DFT results

With PET-MAD-S 1.6 (machine-learned potential), we obtain for ZrOS (P213, #198) a unit-cell volume (Z = 4) of 187.6 Å³. Calculations on AuO (I41/a) with r2SCAN meta-GGA yield a unit-cell volume of 456.8 Å³, a number of formula units Z of 16 and a volume per atom of 14.27 Å³. With HSE06 hybrid DFT, we obtain for Co2AgSn4 (R-3m) a unit-cell volume (hexagonal axes) of 406.9 Å³ and a number of formula units Z of 3. Calculations on alpha-HfNBr with PBE+D3(BJ) yield a unit-cell volume (Z = 2) of 126.6 Å³. With r²SCAN+rVV10, we obtain for La2Zn3P4 (P21/m) a unit-cell volume (18 atoms) of 379.6 Å³ and a volume per atom of 21.09 Å³. With r2SCAN meta-GGA, we obtain for RuO3 (Ama2, #40) a unit-cell volume of 239.2 Å³ and a number of atoms in the cell of 16. Calculations on GeSi2 (I-4m2, #119) with AM05 yield a unit-cell volume (12 atoms) of 254.7 Å³. With r²SCAN+rVV10, we obtain for CuZrCl6 (C2, #5) a unit-cell volume of 400.0 Å³ and a number of formula units Z of 2. With GGA-PBEsol, we obtain for Ir4Rh4Zn4MgAl3 (P-42m) a unit-cell volume (Z = 1) of 214.1 Å³. Calculations on KGdCo2O6 (P4/mmm) with MACE-MPA-0 (machine-learned potential) yield a unit-cell volume (10 atoms) of 111.0 Å³. Calculations on Cd5Se4S (P3m1, #156) with r2SCAN meta-GGA yield a unit-cell volume of 563.0 Å³, a number of formula units Z of 2 and a volume per atom of 28.15 Å³. With r²SCAN+rVV10, we obtain for Ag3PtI2Br6 (C2/m, #12) a unit-cell volume of 665.0 Å³ and a number of atoms in the cell of 24. Calculations on anatase HfO2 (I41/amd, #141) with GGA-PBE yield a unit-cell volume (Z = 4) of 169.7 Å³ and a volume per atom of 14.14 Å³. Calculations on Hf2Sn2Se5S (Pmn21, #31) with HSE06+D3 yield a unit-cell volume of 499.0 Å³ and a number of atoms in the cell of 20. With r2SCAN meta-GGA, we obtain for Ag2O (Fm-3m, #225) a unit-cell volume of 185.9 Å³ and a number of formula units Z of 4. Calculations on CoFe (Pm-3m, #221) with GGA-PBE yield a unit-cell volume (Z = 1) of 23.16 Å³ and a volume per atom of 11.58 Å³. With PET-OMat-S (machine-learned potential), we obtain for YAgCuZn (F-43m, #216) a unit-cell volume (Z = 4) of 296.6 Å³ and a volume per atom of 18.54 Å³. Calculations on SmScO3 (Pnma) with r²SCAN+rVV10 yield a unit-cell volume (Z = 4) of 251.4 Å³. Calculations on HfGeN2 (C2/m, #12) with r2SCAN meta-GGA yield a unit-cell volume (Z = 6) of 304.0 Å³. Calculations on LaY2AlN (P4/mmm, #123) with GGA-PBEsol yield a unit-cell volume of 113.2 Å³ and a number of formula units Z of 1. Calculations on Na3ScBr6 (P-31c) with r2SCAN meta-GGA yield a unit-cell volume (20 atoms) of 599.2 Å³. With DFT-LDA, we obtain for SrLa2Hg3 (P4/mmm, #123) a unit-cell volume (Z = 1) of 168.1 Å³. With r²SCANh, we obtain for PbTiO4 (I41md) a unit-cell volume (Z = 4) of 287.8 Å³. Calculations on cobaltite (CoAsS) with r2SCAN meta-GGA yield a unit-cell volume of 171.6 Å³ and a number of atoms in the cell of 12. Calculations on Zn4SSeTe2 (P-42m, #111) with PBEsol+D3 yield a unit-cell volume of 193.1 Å³ and a number of formula units Z of 1. With r²SCAN+U+rVV10, we obtain for MoOBr2 (Immm, #71) a unit-cell volume (Z = 2) of 181.3 Å³ and a volume per atom of 22.66 Å³. With GGA-PBEsol, we obtain for MoAu4 (R-3m, #166) a unit-cell volume (hexagonal axes, 15 atoms) of 249.0 Å³. With r²SCANh, we obtain for Sr16Ge7RuO32 (P1) a unit-cell volume (56 atoms) of 832.2 Å³. With GGA-PBEsol, we obtain for ordered MgSe0.5Te0.5 (R-3m, #166) a unit-cell volume (hexagonal axes, 12 atoms) of 275.3 Å³. Calculations on Pt7Li (Fm-3m, #225) with GFN1-xTB (tight binding) yield a unit-cell volume (Z = 4) of 500.3 Å³. Calculations on OsPS (P21/c, #14) with r²SCAN+rVV10 yield a unit-cell volume of 181.0 Å³ and a number of atoms in the cell of 12. Calculations on RhSbTe (P213, #198) with GGA-PBE yield a unit-cell volume (12 atoms) of 272.2 Å³.